Task: estimate the DFT (PBEsol) result for ordered Ga0.6Al0.4As0.2Sb0.8 (space group #44) (under uniaxial strain of +1.5% in the [010] direction, other dimensions fixed).
Answer: lowest optical phonon at the zone centre (negative if imaginary) 44.83 cm⁻¹

Task: estimate the r2SCAN meta-GGA result for Ta2Ru5B2As (space group P4/mbm).
Answer: states at the Fermi level per eV per atom of its element (Ta 5d) 0.48, states at the Fermi level per eV per atom of its element (Ru 4d) 0.25, states at the Fermi level per eV per atom of its element (B 2p) 0.061, states at the Fermi level per eV per atom of its element (As 4s) 0.13 and states at the Fermi level per eV per atom of its element (As 4p) 0.11

Task: estimate the r2SCAN meta-GGA result for MnAgBaSe3 (space group #11).
Answer: field gradient Vzz (Ag) -2.70 ×10²¹ V/m², field gradient's asymmetry (Ag) 0.94, field gradient Vzz (Ba) -2.43 ×10²¹ V/m², field gradient's asymmetry (Ba) 0.25, quadrupole coupling size (Ba) 13.9 MHz and highest NQR line (Ba) 7.01 MHz

Q: What does r2SCAN meta-GGA give for ZnIr3Ca2 (space group #166)?
A: The calculated band gap is 0.00 eV.